[GGA-PBEsol] tetragonal Ru2Co5Ni [I4/mmm]: unit cell volume = 175.6 Å³, number of formula units Z = 2
[optB88-vdW] monoclinic ordered Hf0.5Ti0.5Te2 [C2/m]: unit cell volume = 362.3 Å³, number of atoms in the cell = 12, volume per atom = 30.19 Å³
[AM05] rhombohedral TiV2C2 [R-3m]: unit cell volume (hexagonal axes) = 155.7 Å³, number of atoms in the cell = 15, volume per atom = 10.38 Å³
[HSE06] tetragonal NbZrGe2As2 [P4mm]: unit cell volume (6 atoms) = 106.0 Å³
[LDA] cubic VSi [P213]: unit cell volume = 101.6 Å³, number of formula units Z = 4, volume per atom = 12.70 Å³
[SevenNet-0 (machine-learned potential)] hexagonal Ni2In [P63/mmc]: unit cell volume (Z = 2) = 84.24 Å³, volume per atom = 14.04 Å³
[HSE06] tetragonal CaPdRuGe2 [I-4m2]: unit cell volume = 180.9 Å³, number of formula units Z = 2
[PET-OMat-S (machine-learned potential)] cubic TiCo2Si [Fm-3m]: unit cell volume (Z = 4) = 189.6 Å³, volume per atom = 11.85 Å³
[HSE06] tetragonal calcium metavanadate (CaV2O6) [I4/mmm]: unit cell volume (Z = 2) = 253.6 Å³
[revPBE+D3] orthorhombic CsBi3Se5 [Pnma]: unit cell volume (36 atoms) = 1144 Å³
[r2SCAN+rVV10] monoclinic C10H4Cl6N2 [C2/c]: unit cell volume (Z = 4) = 1259 Å³
[r²SCAN] monoclinic Mg3Zr2Cl2F12 [C2/m]: unit cell volume (38 atoms) = 650.2 Å³